HSE06 predicts that O3-ScNaO₂ has a calculated minimum direct energy gap of 6.54 eV.

HSE06 gives Sr4N2ICl in R-3m a calculated minimum direct energy gap of 2.87 eV, a calculated Eg (with SOC) of 2.86 eV and a calculated SOC-corrected minimum direct gap of 2.86 eV.

HSE06 predicts that Os₂BaO₈ in C2/m has a calculated minimum direct energy gap of 1.72 eV.

HSE06 predicts that RbTl2TmI6 in R3 (remark: 4f levels left out) has a calculated minimum direct energy gap of 4.08 eV.

r²SCAN+U gives AlCoAg₂F₇ in P1̄ a calculated minimum direct energy gap of 2.22 eV.

HSE06 predicts that MgGeTeO₆ in P3̄1c has a calculated minimum direct energy gap of 4.83 eV, a calculated Eg (with SOC) of 4.73 eV and a calculated SOC-corrected minimum direct gap of 4.83 eV.

HSE06 predicts that AuPdBi₂O₆ in P2₁/c has a calculated minimum direct energy gap of 1.38 eV.

r2SCAN gives LiCdPdF6 in P42nm a calculated minimum direct energy gap of 0.77 eV.

HSE06 predicts that AgPuO₅P in C2/c has a calculated minimum direct energy gap of 2.71 eV.

HSE06 predicts that C₁₆H₁₂F₃NO₂ in P1̄ has a calculated minimum direct energy gap of 2.45 eV and a calculated Eg (with SOC) of 2.45 eV.

HSE06 gives UAc₂LiSe₆ in R3 a calculated minimum direct energy gap of 2.33 eV.

r²SCAN+U predicts that TlCdMoF7 in Cmcm has a calculated minimum direct energy gap of 3.43 eV and a calculated Eg (with SOC) of 3.32 eV.

r²SCAN+U predicts that VNbO₄ in I4₁/a has a calculated minimum direct energy gap of 1.54 eV.

HSE06 gives Ti₂CoS₄ in C2/m a calculated minimum direct energy gap of 0.54 eV.

HSE06 gives MgNaK₂Br₅ in Cmc2₁ a calculated minimum direct energy gap of 5.12 eV, a calculated Eg (with SOC) of 4.96 eV and a calculated SOC-corrected minimum direct gap of 4.96 eV.

r2SCAN gives Sr3Lu2O5Br2 in I4/mmm a calculated minimum direct energy gap of 3.80 eV.